DFT results

With PBE, we obtain for Os₂Be (I4/mmm) a unit-cell volume (Z = 2) of 72.66 Å³.

With SCAN, we obtain for Sn7SiC4 (P3m1) a unit-cell volume of 258.7 Å³, a number of formula units Z of 1 and a volume per atom of 21.56 Å³.

Calculations on Ag₆Si₂O₇ (C2/m) with r²SCAN yield a unit-cell volume of 1279 Å³ and a number of formula units Z of 6.

With B3LYP, we obtain for RbVI₃ (P6₃/mmc) (remark: not the ground state) a unit-cell volume of 433.3 Å³ and a number of formula units Z of 2.

Calculations on cubic GaP with PBEsol yield a unit-cell volume (8 atoms) of 160.9 Å³.

Calculations on Nb3WMo4 (P4/mmm) with HSE06 yield a unit-cell volume of 129.9 Å³ and a number of atoms in the cell of 8.

Calculations on CsAg (Pm-3m) with r²SCAN yield a unit-cell volume (Z = 1) of 87.16 Å³ and a volume per atom of 43.58 Å³.

With MACE-MPA-0 (machine-learned potential), we obtain for LaTaO₄ (I4̄m2) a unit-cell volume (Z = 2) of 197.4 Å³ and a volume per atom of 16.45 Å³.

Calculations on ZrV2WN2 (P21/m) with PET-MAD-S 1.6 (machine-learned potential) yield a unit-cell volume (Z = 2) of 142.2 Å³.

Calculations on La₂₄MnPdCu₂₂Bi₃₂ (I4̄) with r2SCAN+rVV10 yield a unit-cell volume (Z = 2) of 4056 Å³.

Calculations on AgNi₃Al₄ (P4/mmm) with r2SCAN+rVV10 yield a unit-cell volume (Z = 1) of 101.4 Å³.

With PBE, we obtain for Mg₃ZnGe₂Si₂N₈ (P1) a unit-cell volume of 181.7 Å³ and a number of formula units Z of 1.

With r²SCAN, we obtain for FeSi₅ (I4/mcm) a unit-cell volume of 310.1 Å³, a number of atoms in the cell of 24 and a volume per atom of 12.92 Å³.

Calculations on Hg₂Zn₃S₂Te₃ (R3m) with Stillinger-Weber (force field) yield a unit-cell volume (hexagonal axes) of 800.1 Å³, a number of formula units Z of 3 and a volume per atom of 26.67 Å³.

Calculations on ZnBeSiO₄ (R3) with r²SCAN yield a unit-cell volume (hexagonal axes, Z = 18) of 1314 Å³.

With EAM (force field), we obtain for Co₃Pt₂PdNi₂ (Pmmm) a unit-cell volume (8 atoms) of 98.39 Å³.

Calculations on ZrTiSe₄ (P3̄m1) with PBE+D3(BJ) yield a unit-cell volume of 133.8 Å³ and a number of formula units Z of 1.

Calculations on L21 Ru₂TiSn with LDA yield a unit-cell volume of 234.9 Å³ and a number of formula units Z of 4.

With r²SCAN, we obtain for Ti₂TaSi₆ (C222) a unit-cell volume of 254.2 Å³ and a number of formula units Z of 2.

With LDA, we obtain for Ga₃Al₂Sb₅ (R3m) a unit-cell volume (hexagonal axes) of 840.8 Å³ and a number of atoms in the cell of 30.

With PBE, we obtain for Ir₂NbGa (P6₃/mmc) a unit-cell volume (Z = 2) of 129.4 Å³.

Calculations on Fe₄Cu₁₃Si₄ (F4̄3m) with PBE yield a unit-cell volume of 1105 Å³, a number of atoms in the cell of 84 and a volume per atom of 13.16 Å³.

With r²SCAN, we obtain for BaGa₂B₂O₇ (Cmcm) a unit-cell volume of 596.1 Å³ and a number of formula units Z of 4.

With r2SCAN+U, we obtain for Y₇GeW₈O₃₂ (P1) a unit-cell volume of 606.2 Å³ and a number of atoms in the cell of 48.

With r²SCAN, we obtain for MgCN₂ (R3̄m) a unit-cell volume (hexagonal axes) of 129.7 Å³ and a number of formula units Z of 3.

Calculations on K3Lu(PO4)2 (P-3) with r²SCAN yield a unit-cell volume (42 atoms) of 615.3 Å³.

Calculations on Cu₃AlGa₂O₆ (C2/m) with MS-PBEl yield a unit-cell volume (24 atoms) of 260.2 Å³.

Calculations on Y₁₁Ir₅O₂₈ (P1) with r²SCAN yield a unit-cell volume (44 atoms) of 558.8 Å³ and a volume per atom of 12.70 Å³.

With r2SCAN+rVV10, we obtain for CsSn3Se6 (P-31m) a unit-cell volume of 345.0 Å³ and a number of formula units Z of 1.

With PET-OMAD-S (machine-learned potential), we obtain for GeSi₄C₅ (R3m) a unit-cell volume (hexagonal axes, 30 atoms) of 319.6 Å³.

Calculations on Ag₄LiI₅ (R3̄m) with r2SCAN+SOC yield a unit-cell volume (hexagonal axes) of 856.6 Å³ and a number of atoms in the cell of 30.

With r²SCAN, we obtain for CaAgTeF (P4/nmm) a unit-cell volume (8 atoms) of 166.5 Å³.